DFT results

PBE run on SnPbGe2 [P-4m2, tetragonal] finished: unit-cell volume (Z = 1) = 126.8 Å³
r2SCAN run on ZnGa10O16 [R3m, rhombohedral] finished: unit cell volume (hexagonal axes, Z = 3) = 840.0 Å³
r2SCAN run on Zr2MnCu [I4/mmm, tetragonal] finished: unit cell volume (8 atoms) = 132.8 Å³
PET-MAD-S 1.6 (machine-learned potential) run on MgHgZn3S5 [Imm2] finished: unit cell volume = 427.6 Å³, number of formula units Z = 2